First-principles data

| Formula | Symmetry | System | Theory | Remark | Result |
|---|---|---|---|---|---|
| Rb4Mn3F10 | I4/mmm | - | r²SCAN+U | - | maximum spin moment within an atomic sphere 4.26 Bohr magnetons |
| tetragonal Al3Y5 | I4/mcm | - | DFT (r2SCAN) | - | number of interstitial electrons per formula unit 0.03 |
| orthorhombic GaP3Sr3 | Cmce | free holes | r²SCAN with spin–orbit coupling | The undoped crystal's own electrons and holes change the coefficient by 10 μV/K or more up to 10¹⁸ per cm³ at 900 K, and the second set's often at heavier doping and lower temperature too. Those values hang on the gap, and on giving electrons and holes the same relaxation time. r2SCAN usually makes a gap too narrow. HSE06 gives these bands a gap of 1.37 eV | (PF/τ)_max (300 K, abs(S) ≥ 100 μV/K) 7.2 ×10¹⁰ W/(m K² s) |
| tetragonal CuLa2Pd3Zn4 | P-4m2 | - | DFT (r2SCAN) | - | La 5d contribution to N(EF) in states per eV per La atom 1.08; La 4f contribution to N(EF) in states per eV per La atom 0.11; Pd 4d contribution to N(EF) in states per eV per Pd atom 0.17; Cu 3d contribution to N(EF) in states per eV per Cu atom 0.083; Zn 3d contribution to N(EF) in states per eV per Zn atom 0.008 |
| CaZnSbF | P4/nmm | holes | r²SCAN with spin–orbit coupling | The undoped crystal's own electrons and holes change the coefficient by 10 μV/K or more up to 10¹⁹ per cm³ at 600 K and up to 10¹⁹ at 900 K, and the second set's often at heavier doping and lower temperature too. Those values, of which some even have their sign reversed, hang on the gap, and on giving electrons and holes the same relaxation time. r2SCAN usually makes a gap too narrow. HSE06 gives these bands a gap of 0.76 eV | thermopower at 600 K for a doping level of 1e+18 cm⁻³ 78 μV K⁻¹; thermopower at 600 K for a doping level of 1e+19 cm⁻³ 407 μV K⁻¹; thermopower at 600 K for a doping level of 1e+20 cm⁻³ 256 μV K⁻¹; thermopower at 600 K for a doping level of 1e+21 cm⁻³ 97 μV K⁻¹ |
| sphalerite zinc selenide | - | pair made of a substitutional In impurity at the Zn site and a vacancy on the Zn sublattice (InZn–VZn) | hybrid DFT (HSE06) | the host may rearrange around In_Zn–v_Zn(+1) | trap level Et − Ev (+/0) 0.30 eV; donor ionization energy (+/0) 2.12 eV |
| tetragonal CuPt2S4 | I4_1/amd | - | hybrid DFT (HSE06) | - | heat of formation -0.37 eV per atom |
| hexagonal Br2HNp | P6_3/mmc | - | hybrid DFT (HSE06) | - | theoretical bandgap 3.27 eV |
| monoclinic Bi2S4Sn | C2/m | - | r²SCAN+rVV10 | - | ⟨V_Bader⟩(Bi) 22.3 Å3; ⟨V_Bader⟩(Sn) 22.6 Å3; ⟨V_Bader⟩(S) 30.6 Å3 |
| AgCuGeSe3 | Cc | electrons | r²SCAN with spin–orbit coupling | The undoped crystal's own electrons and holes change the coefficient by 10 μV/K or more up to 10¹⁸ per cm³ at 300 K, up to 10¹⁹ at 600 K and up to 10²⁰ at 900 K, and the second set's often at heavier doping and lower temperature too. Those values hang on the gap, and on giving electrons and holes the same relaxation time. r2SCAN usually makes a gap too narrow. HSE06 gives these bands a gap of 0.41 eV | thermopower at 900 K for a doping level of 1e+18 cm⁻³ -57 μV K⁻¹; thermopower at 900 K for a doping level of 1e+19 cm⁻³ -75 μV K⁻¹; thermopower at 900 K for a doping level of 1e+20 cm⁻³ -140 μV K⁻¹ |
| tetragonal Ir2PdRh3 | P4/mmm | - | DFT (r2SCAN) | - | compression modulus 286 GPa |
| tetragonal LaO6Ti2Y | P4/mmm | - | DFT-PBEsol | - | heat of formation -3.22 eV per atom |
| rhombohedral Mg2O6SbY | R3 | on the lattice of YCd2SbO6 | HSE06+BSE | - | binding energy of the lowest zero-momentum exciton 0.839 eV; photon energy of the first optically allowed exciton resonance 3.752 eV; refractive index at 589 nm including excitonic effects 2.011 |
| rhombohedral GeSc2Te | R-3m | - | DFT (r2SCAN) | - | average interband ε₂ between 800 and 2500 nm 13 |
| BaGa4O7 | P63/m | - | DFT (r2SCAN) | - | compression modulus 150 GPa |
| tetragonal CuGaMg2Se4 | I-42m | Cu-on-Mg antisite defect (CuMg), in the growth that favours it most | r²SCAN with HSE06 band edges | - | formation energy E_f of the defect with charge -1 for a Fermi level at the top of the valence band 1.29 eV |
| tetragonal MoTa2W2 | I4mm | - | DFT-PBEsol | - | intrinsic resistivity at 300 K 4.5 μΩ-cm |
| tetragonal CoNbO6Rh | P4_2nm | - | r²SCAN+U | - | local magnetic moment on Co 0.05 Bohr magnetons; local magnetic moment on Rh 0.43 Bohr magnetons |
| tetragonal InLa2MgN | P4/mmm | - | MS-B86bl | - | mean atomic volume 24.0 Å3/atom |
| hexagonal Au2BaGa2Hf | P-6m2 | - | DFT (r2SCAN) | - | wavelength of the dip in reflectivity 570 nm; reflectance at the dip 43 % |
| rhombohedral Au2IrMg4 | R-3m | - | DFT (r2SCAN) | - | Re(ε) at 633 nm -2.4; imaginary permittivity ε″ at 633 nm 21 |
| monoclinic H22N2O6P2Si6 | P2_1/c | - | r²SCAN+D3(BJ) | - | mean atomic volume 11.9 Å3/atom |
| tetragonal As2CuGa3Se2 | P-4m2 | at 300 K | DFT (r2SCAN) | - | phonon frequency below which 50% of the heat is carried 38 cm-1; phonon frequency below which 90% of the heat is carried 96 cm-1 |
| Ag2In2TeS3 | C2 | electrons | HSE06 with spin–orbit coupling | - | thermopower at room temperature for a doping level of 1e+18 cm⁻³ -249 μV K⁻¹; thermopower at room temperature for a doping level of 1e+19 cm⁻³ -91 μV K⁻¹; thermopower at room temperature for a doping level of 1e+20 cm⁻³ -25 μV K⁻¹ |
| hexagonal In2PdPtTi2 | P-6m2 | substitutional Zn impurity at the In site (ZnIn) (next to 3 Pd, 2 Pt and 6 Ti), 1 in 12 | DFT (r2SCAN) | - | energy of substitution 0.03 eV |
| tetragonal BaGa2NiZn | P4/mmm | - | DFT (r2SCAN) | - | gallium electric field gradient (Vzz) -14.3 ×10²¹ V/m²; EFG asymmetry parameter η at the Ga site 0.02; magnitude of the Ga quadrupole coupling constant 59.2 MHz; highest NQR transition frequency for Ga 29.6 MHz |
| monoclinic Bi2CdS4 | C2/m | - | r²SCAN+rVV10 | - | density 6.41 g/cm^3; energy above the convex hull of competing phases -2 meV per atom; cohesive energy (E_coh) 3.23 eV per atom |
| orthorhombic AgCuSe3Zr | Cmcm | - | DFT (r2SCAN) | - | mean atomic volume 20.9 Å3/atom |
| cubic AlIn3P4 | P-43m | substitutional Si impurity at the Al site (SiAl), in the growth that favours it most | r²SCAN with HSE06 band edges | - | formation energy E_f of the defect with charge +1 for a Fermi level at the top of the valence band -0.86 eV; formation energy E_f of the defect with charge 0 for a Fermi level at the top of the valence band 1.13 eV; formation energy E_f of the defect with charge -1 for a Fermi level at the top of the valence band 3.72 eV |
| cubic AlFe2Si | Pm-3m | - | DFT (r2SCAN) | - | compression modulus 235 GPa |
| rhombohedral CaSSeSr | R3m | - | r²SCAN+D3(BJ)-ATM | without LO-TO splitting | ω_max(Γ) 240 cm-1 |
| CsK2Au3Sb2 | R-3m | interstitial P | r²SCAN+rVV10, against HSE06's band edges | - | acceptor energy level EA measured from the top of the valence band 0.76 eV; depth of the deepest CTL from the closest band edge 0.59 eV |